Computed values

crystal  symmetry  system  theory  remark  result
a-Sc0.8Si0.2O1.16N0.29/GaN  -  -  r2SCAN with hybrid band edges  a learned potential made the glass  VBO (GaN relative to Sc0.8Si0.2O1.16N0.29) -0.215 eV
LaTi2Ir2  #139  neutral Ir_Ti, 25 atoms per supercell, pure elements as reference  GGA-PBEsol  -  ΔEf 0.87 eV